{"compound": "AlGeSe", "space_group": "No. 186", "method": "r²SCAN+rVV10", "net magnetic moment [μB per formula unit]": 0.00}
{"compound": "Sr2Pd2Mn2Si3Ge", "space_group": "No. 5", "method": "HSE", "remark": "another spin order may be lower", "magnetic moment [μB per formula unit]": 8.02}
{"compound": "Pd2Bi3Se", "space_group": "No. 164", "method": "r²SCAN+rVV10", "total spin moment [μB per formula unit]": 0.00}
{"compound": "KCo2Se2", "space_group": "I4/mmm", "method": "GGA-PBEsol", "remark": "other calculations of this phase find no net moment", "magnetic moment per formula unit [μB]": 1.78}
{"compound": "Sr2TmTaO6", "space_group": "No. 14", "method": "GGA-PBE", "remark": "4f moments left out", "total spin moment [μB per formula unit]": 0.00}
{"compound": "Zr2PtSb4", "space_group": "No. 139", "method": "r²SCAN+rVV10", "M_tot per f.u. [Bohr magnetons]": 0.00}
{"compound": "Be2MnI6", "space_group": "No. 72", "method": "r²SCAN+U+rVV10", "magnetic moment [μB/formula unit]": 0.00}
{"compound": "V7Mo", "space_group": "No. 166", "method": "r²SCAN", "magnetic moment per formula unit [μB]": 0.00}
{"compound": "TaSiO4", "space_group": "P1", "method": "r²SCAN", "net magnetic moment [μB/formula unit]": 0.00}
{"compound": "V2CrCo", "space_group": "P4/mmm", "method": "r²SCAN", "net magnetic moment [μB per formula unit]": 1.2}
{"compound": "Ti6ZnSn", "space_group": "No. 200", "method": "r²SCAN", "total magnetic moment per formula unit [μB]": 0.00}
{"compound": "BaGeN", "space_group": "No. 129", "method": "r²SCAN", "total magnetic moment [μB/formula unit]": 0.00}
{"compound": "NaFe2F5", "space_group": "No. 11", "method": "GGA-PBE", "magnetic moment [μB/formula unit]": 0.00}
{"compound": "Fe2Co3Ni3", "space_group": "Pmmm", "method": "GGA-PBEsol", "remark": "another spin order may be lower", "net magnetic moment [μB per formula unit]": 11.97}
{"compound": "cubic cobalt diselenide", "method": "revTPSS", "net moment per formula unit [μB]": 0.92}
{"compound": "W2RhIr", "space_group": "No. 25", "method": "r²SCAN", "magnetic moment per formula unit [μB]": 0.00}